First-principles data

formula & space group & method & result \\
\hline
TaTi$_{2}$Hf & No. 123 & r2SCAN & EFG tensor eigenvalue V$_{zz}$ for Hf -9.37 ×10²¹ V/m²; Hf quadrupolar asymmetry parameter η$_{Q}$ 0.00; size of the Hf NMR quadrupolar coupling C$_{Q}$ 763 MHz; Hf NQR frequency ν$_{NQR}$ (highest line) 164 MHz; EFG tensor eigenvalue V$_{zz}$ for Ti 0.70 ×10²¹ V/m²; Ti quadrupolar asymmetry parameter η$_{Q}$ 0.00 \\
AuRh$_{2}$Mg$_{3}$Y$_{3}$ & No. 189 & r2SCAN & EFG tensor eigenvalue V$_{zz}$ for Rh 6.44 ×10²¹ V/m²; Rh quadrupolar asymmetry parameter η$_{Q}$ 0.00 \\
CaAg2Ga6 & Immm & r2SCAN & EFG tensor eigenvalue V$_{zz}$ for Ca -1.15 ×10²¹ V/m²; Ca quadrupolar asymmetry parameter η$_{Q}$ 0.79; size of the Ca NMR quadrupolar coupling C$_{Q}$ 1.14 MHz; Ca NQR frequency ν$_{NQR}$ (highest line) 0.228 MHz; EFG tensor eigenvalue V$_{zz}$ for Ag -3.70 ×10²¹ V/m²; Ag quadrupolar asymmetry parameter η$_{Q}$ 1 \\
Cr$_{5}$As$_{4}$ & No. 87 & r2SCAN & EFG tensor eigenvalue V$_{zz}$ for As 5.54 ×10²¹ V/m²; As quadrupolar asymmetry parameter η$_{Q}$ 0.71; size of the As NMR quadrupolar coupling C$_{Q}$ 41.7 MHz; As NQR frequency ν$_{NQR}$ (highest line) 22.5 MHz \\